Simulation summary

- Co2PtNi2 (space group C2/m, no. 12): PBEsol+DMFT electronic specific-heat coefficient γ 77.40 mJ/(mol K²)
- Ca3MgZn4 (space group P4/mmm, no. 123): DFT-r2SCAN E above hull 81 meV/atom, E_coh 1.92 eV per atom, Fermi-level density of states 0.52 per eV per atom, unenhanced Sommerfeld coefficient γ 9.76 mJ/(mol K²), crystallographic density Dx 3.73 g cm⁻³
- Tl2AgSnTe4 (space group C2, no. 5): r2SCAN+rVV10 E above hull 57 meV/atom, E_coh 2.87 eV per atom, Fermi-level density of states 0.34 per eV per atom, unenhanced Sommerfeld coefficient γ 6.40 mJ/(mol K²), crystallographic density Dx 7.15 g cm⁻³, formation energy per atom including spin-orbit coupling -0.169 eV per atom
- RaCuAs (space group P63/mmc): r2SCAN+rVV10 E above hull 0.0 meV/atom, E_coh 3.74 eV per atom, Fermi-level density of states 0.07 per eV per atom, unenhanced Sommerfeld coefficient γ 0.45 mJ/(mol K²), crystallographic density Dx 7.68 g cm⁻³, formation energy per atom including spin-orbit coupling -0.787 eV per atom
- K2NiF4-type Sr2CrO4: PBEsol+DMFT at 600 K relative DMFT spectral weight of the magnetic ions at the poorer gap edge (taken as 0 for no gap or a gap set by a wide band) 0.00 %, electronic heat capacity coefficient by DMFT 44.17 mJ/(mol K²)
- Bi3In3Se8 (space group R-3m, no. 166): r2SCAN+rVV10 E above hull 89 meV/atom, E_coh 3.12 eV per atom, Fermi-level density of states 0.21 per eV per atom, unenhanced Sommerfeld coefficient γ 7.0 mJ/(mol K²), crystallographic density Dx 6.35 g cm⁻³, formation energy per atom including spin-orbit coupling -0.405 eV per atom
- DyCo2Si2 (space group I4/mmm): DFT-r2SCAN E above hull 0.0 meV/atom, Fermi-level density of states 0.43 per eV per atom, unenhanced Sommerfeld coefficient γ 5.00 mJ/(mol K²), crystallographic density Dx 7.78 g cm⁻³
- Sr2Au3Zn4Ga (space group P-4m2, no. 115): DFT-r2SCAN E above hull 16 meV/atom, E_coh 2.77 eV per atom, Fermi-level density of states 0.45 per eV per atom, unenhanced Sommerfeld coefficient γ 10.6 mJ/(mol K²), crystallographic density Dx 8.68 g cm⁻³, formation energy per atom including spin-orbit coupling -0.522 eV per atom
- RuBiAs (space group P21/c, no. 14): DFT-r2SCAN E above hull 88 meV/atom, E_coh 3.95 eV per atom, Fermi-level density of states 0.49 per eV per atom, unenhanced Sommerfeld coefficient γ 3.48 mJ/(mol K²), crystallographic density Dx 10.04 g cm⁻³, formation energy per atom including spin-orbit coupling -0.121 eV per atom
- TiFeAl2 (space group F-43m, no. 216): DFT-r2SCAN constant-volume heat capacity at 50 K 12.0 J/(mol K), constant-volume heat capacity at 100 K 40.8 J/(mol K), constant-volume heat capacity at 200 K 74.8 J/(mol K), constant-volume heat capacity at 298 K 86.8 J/(mol K), constant-volume heat capacity at 600 K 96.4 J/(mol K), constant-volume heat capacity at 1000 K 98.4 J/(mol K)
- ScRu3B4 (space group Cmcm): DFT-r2SCAN E above hull 53 meV/atom, E_coh 6.51 eV per atom, Fermi-level density of states 0.31 per eV per atom, unenhanced Sommerfeld coefficient γ 5.92 mJ/(mol K²), crystallographic density Dx 7.76 g cm⁻³
- FeAl6Si2 (space group P-62m), (10-10) surface, 5.8 Å film: PBEsol+DMFT electronic specific-heat coefficient γ 14.679 mJ/(mol K²)
- γ-BiBO (BiB3O6) (space group P21/c, no. 14): DFT-r2SCAN constant-volume heat capacity at 50 K 19 J/(mol K), constant-volume heat capacity at 100 K 44 J/(mol K), constant-volume heat capacity at 200 K 93 J/(mol K), constant-volume heat capacity at 298 K 135 J/(mol K), constant-volume heat capacity at 600 K 203 J/(mol K), constant-volume heat capacity at 1000 K 230 J/(mol K); vs measured: BiB3O6 (C2): heat capacity 169 J/(mol K) (323 K)
- ScRhP (space group P-62m, no. 189): r2SCAN, harmonic, at constant volume r²SCAN-calculated harmonic lattice heat capacity Cv at 298 K 67.5 J/(mol K)
- Ti3W (space group Cmcm, no. 63): PBEsol+DMFT electronic specific-heat coefficient γ 15.176 mJ/(mol K²)
- Sr3LaMg4 (space group P4/mmm, no. 123): DFT-r2SCAN E above hull 39 meV/atom, E_coh 2.08 eV per atom, Fermi-level density of states 0.85 per eV per atom, unenhanced Sommerfeld coefficient γ 16.00 mJ/(mol K²), crystallographic density Dx 2.91 g cm⁻³